When double perovskite Cs$_2$BiCuBr$_6$ is calculated with r2SCAN+rVV10, the unit cell volume is 1314 Å³ and the number of formula units Z is 4.
When BeS (P-3m1) is calculated with PET-MAD-S 1.6+D3(BJ) (machine-learned potential), the unit cell volume (Z = 2) is 62.40 Å³.
We ran MACE-MPA-0 (machine-learned potential) on HfSiGeO$_6$ (P2) and found that its unit cell volume is 164.3 Å³ and its number of formula units Z is 1.
When CsSc(SeO$_3$)$_2$ (Pnma) is calculated with HSE06+D3, the unit cell volume (40 atoms) is 666.8 Å³.
When HfPtSi$_2$ (Pmma) is calculated with DFT-PBE, the unit cell volume is 131.7 Å³ and the number of formula units Z is 2.
We ran DFT-r2SCAN on PuRh (Cmcm) and found that its unit cell volume is 170.5 Å³, its number of atoms in the cell is 8 and its volume per atom is 21.31 Å³.
We ran r2SCAN+rVV10 on copper(I) perrhenate (P2/c) and found that its unit cell volume is 128.2 Å³ and its number of formula units Z is 2.
We ran PBE+U on CoP2 (P21/c) and found that its unit cell volume is 156.7 Å³, its number of atoms in the cell is 12 and its volume per atom is 13.06 Å³.
When TiTaMo$_3$ (Fmm2) is calculated with EAM (force field), the unit cell volume is 327.5 Å³ and the number of atoms in the cell is 20.
When AlWO4 (Immm) is calculated with DFT-r2SCAN, the unit cell volume (Z = 4) is 238.6 Å³.
When GeH$_3$F (P2$_1$/c) is calculated with rVV10, the unit cell volume is 249.8 Å³ and the number of formula units Z is 4.
When orthorhombic tridymite (SiO2) (C2221) is calculated with rigid-ion Morse (force field), the unit cell volume (Z = 8) is 365.2 Å³.
When α-LiMgP is calculated with DFT-r2SCAN, the unit cell volume is 214.8 Å³, the number of atoms in the cell is 12 and the volume per atom is 17.90 Å³.
When LaAg$_2$Sn$_2$ (I4/mmm) is calculated with SevenNet-l3i5 (machine-learned potential), the unit cell volume (Z = 2) is 252.5 Å³.
When LaYSbP (R3m) is calculated with HISS, the unit cell volume (hexagonal axes, 12 atoms) is 342.4 Å³.
We ran SevenNet-l3i5+D3(BJ) (machine-learned potential) on ScZn$_3$InO$_6$ (R3m) and found that its unit cell volume (hexagonal axes) is 418.0 Å³ and its number of formula units Z is 3.
When Cd$_2$Hg$_2$ZnSe$_4$S (Cm) is calculated with DFT-r2SCAN, the unit cell volume is 541.2 Å³ and the number of atoms in the cell is 20.
When LaB6 (Pm-3m) is calculated with PET-OMat-S (machine-learned potential), the unit cell volume is 71.73 Å³ and the number of atoms in the cell is 7.
We ran DFT-r2SCAN on TaMoAuPt (Pmmm) and found that its unit cell volume (Z = 1) is 64.45 Å³.
When HfNb$_2$RuN$_4$ (P3m1) is calculated with r2SCAN+SOC, the unit cell volume is 88.09 Å³, the number of formula units Z is 1 and the volume per atom is 11.01 Å³.
We ran PET-OMat-S (machine-learned potential) on Mo$_3$TiC$_2$Ge$_2$ (P3m1) and found that its unit cell volume is 106.3 Å³ and its number of atoms in the cell is 8.
We ran SevenNet-0 (machine-learned potential) on nickel disilicide (Fm$\bar{3}$m) and found that its unit cell volume is 160.8 Å³, its number of formula units Z is 4 and its volume per atom is 13.40 Å³.
We ran DFT-r2SCAN on LiCaLuMg3N4 (Pm) and found that its unit cell volume is 245.0 Å³ and its number of atoms in the cell is 20.
When Pt$_3$Pb$_2$S$_2$ (R$\bar{3}$m) is calculated with DFT-r2SCAN, the unit cell volume (hexagonal axes, Z = 3) is 459.1 Å³.
We ran PET-MAD-S 1.6 (machine-learned potential) on Ga$_3$Al$_4$PAs$_6$ (Cm) and found that its unit cell volume is 630.0 Å³ and its number of formula units Z is 2.
When CrGe$_3$ (Pmma) is calculated with DFT-r2SCAN, the unit cell volume (Z = 4) is 267.4 Å³.
When In$_6$Sb$_3$Te$_2$Se (C2/m) is calculated with LDA+SOC, the unit cell volume (Z = 2) is 639.7 Å³.
We ran r2SCAN+rVV10 on Pt$_2$Ag (I4/mmm) and found that its unit cell volume is 94.51 Å³, its number of atoms in the cell is 6 and its volume per atom is 15.75 Å³.
We ran optB88-vdW on SiBi$_4$Se$_7$ (P$\bar{3}$m1) and found that its unit cell volume (Z = 1) is 344.6 Å³.
When NaScGeO$_4$ (I$\bar{4}$) is calculated with DFT-r2SCAN, the unit cell volume (Z = 2) is 225.5 Å³.
We ran DFT-r2SCAN on MnZn$_{11}$Ga (Cm) and found that its unit cell volume (Z = 2) is 398.9 Å³.
When SnGe$_3$ (Cmcm) is calculated with PET-MAD-S 1.6 (machine-learned potential), the unit cell volume is 415.6 Å³ and the number of formula units Z is 4.